Calculated properties

W2SiGe in #25; PW91; unit-cell volume: 63.31 Å³; number of formula units Z: 1
Hf2AsP in R3m; PET-OMAD-S (machine-learned potential); conventional cell volume (hexagonal axes): 220.7 Å³; number of atoms in the cell: 12; volume per atom: 18.39 Å³
Pb4Mg4S7Se in Cm; CHGNet 0.3.0 (machine-learned potential) (remark: doubtful: it relaxed to a cell whose proportions differ from the given one's by over 8%); unit cell volume: 893.1 Å³; number of formula units Z: 2
PbMnGe2Cl8 in P-1; r²SCAN+U+rVV10; cell volume V (12 atoms): 322.6 Å³; volume per atom: 26.88 Å³
CoMoSe4 in #13; PBEsol; unit-cell volume (12 atoms): 214.7 Å³; volume per atom: 17.89 Å³
MgHg2SSe2 in P3m1; r2SCAN; volume of the unit cell (Z = 1): 131.5 Å³
BaSrGa2 in C2; PBEsol; unit cell volume (32 atoms): 1141 Å³
InVO3 in #62; r²SCAN+U; unit cell volume (Z = 4): 217.2 Å³